[DFT (r2SCAN)] HfMnAs (space group P2₁/m, No. 11): net spin moment μS from a spin-orbit calculation = 0.78 μB per formula unit
[DFT (r2SCAN)] Ba₃Sr₄Au₂ (space group C2/m, No. 12): net spin moment μS from a spin-orbit calculation = 0.50 μB per formula unit
[DFT (r2SCAN)] Ta₃Ru₄Zn (space group Pmmm, No. 47): net spin moment μS from a spin-orbit calculation = 0.00 μB per formula unit
[DFT (r2SCAN)] cubic perovskite RbYbF₃: net spin moment μS from a spin-orbit calculation = 0.05 μB per formula unit
[DFT (r2SCAN)] Rb₁₀Au₄Se (space group R3̄m, No. 166): net spin moment μS from a spin-orbit calculation = 2.93 μB per formula unit
[DFT (r2SCAN)] La₅Pt₂Sb (space group I4/mcm, No. 140): net spin moment μS from a spin-orbit calculation = 0.52 μB per formula unit
[DFT (r2SCAN)] Sr₄Sn₂N (space group I4₁/amd, No. 141): net spin moment μS from a spin-orbit calculation = 0.43 μB per formula unit
[DFT (r2SCAN)] Sc₄Sn (space group Imma, No. 74): net spin moment μS from a spin-orbit calculation = 3.17 μB per formula unit
[r²SCAN+rVV10] La3IrSb (space group Pnma): net spin moment μS from a spin-orbit calculation = 0.41 μB per formula unit
[DFT (r2SCAN)] Ti12AlSn3 (space group Pmmm): net spin moment μS from a spin-orbit calculation = 11.68 μB per formula unit
[DFT (r2SCAN)] Li4PdNp3S8 (space group C2/m): net spin moment μS from a spin-orbit calculation = 3.15 μB per formula unit